MgTi2O5 (magnesium dititanate) in No. 63 / PBEsol / volume of the conventional unit cell 418.5 Å³ / number of formula units Z 4
Co2RbAs2 in No. 139 / PBEsol / volume of the conventional unit cell (10 atoms) 196.9 Å³
PbSi5N8 in No. 166 / PBEsol / volume of the conventional unit cell (hexagonal axes, 42 atoms) 395.2 Å³
Mo2Pt2Se5Te3 in P3m1 / r2SCAN+rVV10 / volume of the conventional unit cell 280.0 Å³ / number of formula units Z 1
C6H12N4O8Ge in P-1 / r2SCAN+D3(BJ) / volume of the conventional unit cell 617.5 Å³ / number of atoms in the cell 62 / volume per atom 9.960 Å³
Pt3AlLa4Ge4 in No. 5 / PET-OMAD-S (machine-learned potential) / volume of the conventional unit cell 542.5 Å³ / number of atoms in the cell 24
AgH4BiO4 in No. 10 / PBE+D3(BJ) / volume of the conventional unit cell 112.0 Å³ / number of formula units Z 1
Pd2AsTe in No. 187 / AM05 / volume of the conventional unit cell (4 atoms) 77.05 Å³ / volume per atom 19.26 Å³
Ti6ThN2 in No. 1 / r2SCAN / volume of the conventional unit cell (Z = 6) 839.2 Å³
TiBa2SiO6 in No. 225 / r2SCAN / volume of the conventional unit cell 469.2 Å³ / number of atoms in the cell 40 / volume per atom 11.73 Å³
GeSi2 in No. 141 / HSE06 / volume of the conventional unit cell (Z = 4) 251.3 Å³
Hg2SrF6 in No. 71 / r2SCAN / volume of the conventional unit cell 267.8 Å³ / number of atoms in the cell 18
RhYC in No. 131 / r2SCAN / volume of the conventional unit cell 98.82 Å³ / number of atoms in the cell 6
Ge4S5Se3 in No. 8 / SevenNet-0 (machine-learned potential) / volume of the conventional unit cell 519.8 Å³ / number of formula units Z 2 / volume per atom 21.66 Å³
Ga2TeSe in No. 186 / r2SCAN+rVV10 / volume of the conventional unit cell 219.8 Å³ / number of atoms in the cell 8
CuEu2H6 in No. 164 / MACE-MPA-0 (machine-learned potential) / volume of the conventional unit cell 91.92 Å³ / number of atoms in the cell 9
MgLuAlO4 in R3m / r2SCAN / volume of the conventional unit cell (hexagonal axes) 240.6 Å³ / number of formula units Z 3 / volume per atom 11.46 Å³
AuAgCs3I in No. 139 / MS-PBEl / volume of the conventional unit cell (24 atoms) 1198 Å³
Al2Mg3N4 in No. 15 / r2SCAN / volume of the conventional unit cell (36 atoms) 386.5 Å³
TaNbAsN in Cm / r2SCAN / volume of the conventional unit cell (16 atoms) 224.4 Å³ / volume per atom 14.03 Å³
PdSe (palladium(II) selenide) in No. 166 / vdW-DF2 / volume of the conventional unit cell (hexagonal axes) 273.3 Å³ / number of atoms in the cell 12 / volume per atom 22.77 Å³
GaIn3As4 in No. 160 / PBEsol / volume of the conventional unit cell (hexagonal axes) 643.6 Å³ / number of formula units Z 3
L12 PtFe3 / PBE / volume of the conventional unit cell 52.55 Å³ / number of atoms in the cell 4
NpCm2N4 in No. 55 / r2SCAN / volume of the conventional unit cell 206.9 Å³ / number of atoms in the cell 14